Computed values

Q: What does DFT-r2SCAN give for PdPt14As (space group Amm2, #38)?
A: The E_hull is 49 meV/atom, the energy of cohesion is 5.43 eV atom⁻¹, the electronic DOS g(EF) is 1.07 per eV per atom, the bare Sommerfeld coefficient is 40.3 mJ/(mol K²), the calculated density is 19.49 g/cm³ and the ΔHf (incl. SOC) is -0.007 eV atom⁻¹.

Task: estimate the PBEsol+DMFT result for a (0001) film of TaNi3 (about 13 Å thick, with Fe for the outermost Ni).
Answer: coefficient of the T-linear term in the electronic heat capacity 32.912 mJ/(mol K²)

Q: What does DFT-r2SCAN give for Hf6RuIn2 (space group P-62m, #189)?
A: The E_hull is 48 meV/atom, the energy of cohesion is 5.77 eV atom⁻¹, the electronic DOS g(EF) is 1.00 per eV per atom, the bare Sommerfeld coefficient is 21.24 mJ/(mol K²), the calculated density is 12.18 g/cm³ and the ΔHf (incl. SOC) is -0.305 eV atom⁻¹.

Q: What does PBEsol+DMFT give for CaCo2As2 (space group I4/mmm)?
A: The coefficient of the T-linear term in the electronic heat capacity is 29.480 mJ/(mol K²).

Q: What does r2SCAN, harmonic give for NbV2C (space group Cmcm, #63)?
A: The first phonon band gap edge ratio from r2SCAN (upper/lower, 1 when there is no gap) is 1.07, the zero-point energy (r2SCAN) is 59.5 meV/atom and the S_vib(298 K, r2SCAN) is 75.2 J/(mol K).

Q: What does PBEsol+DMFT give for a (0001) slab of NbAu4 (space group R-3m, #166) (11.9 Å film) (remark: doubtful: the k-mesh, or the interpolation on it, may be too coarse)?
A: The coefficient of the T-linear term in the electronic heat capacity is 7.300 mJ/(mol K²).

Q: What does PBEsol+DMFT give for TiCrNb2C4 (space group C2/m, #12)?
A: The coefficient of the T-linear term in the electronic heat capacity is 22.048 mJ/(mol K²).

Q: What does DFT-r2SCAN give for FeNiAl2 (space group Fm-3m, #225)?
A: The E_hull is 37 meV/atom, the energy of cohesion is 4.57 eV atom⁻¹, the electronic DOS g(EF) is 0.31 per eV per atom, the bare Sommerfeld coefficient is 2.88 mJ/(mol K²) and the calculated density is 5.91 g/cm³.

Task: estimate the DFT-r2SCAN result for Zr3Co2IrGa3 (space group P-62m, #189).
Answer: E_hull 33 meV/atom, energy of cohesion 5.32 eV atom⁻¹, electronic DOS g(EF) 0.61 per eV per atom, bare Sommerfeld coefficient 13.05 mJ/(mol K²), calculated density 9.06 g/cm³ and ΔHf (incl. SOC) -0.631 eV atom⁻¹

Task: estimate the PBEsol+DMFT result for BaRu2Sb2 (space group I4/mmm, #139).
Answer: coefficient of the T-linear term in the electronic heat capacity 4.535 mJ/(mol K²)

Q: What does DFT-r2SCAN give for MnPd8Cu2 (space group C2/m, #12)?
A: The E_hull is 14 meV/atom, the energy of cohesion is 4.16 eV atom⁻¹, the electronic DOS g(EF) is 0.82 per eV per atom, the bare Sommerfeld coefficient is 21.2 mJ/(mol K²) and the calculated density is 10.88 g/cm³.

Q: What does PBEsol+DMFT give for CrRh4 (space group I4/m)?
A: The coefficient of the T-linear term in the electronic heat capacity is 33.850 mJ/(mol K²).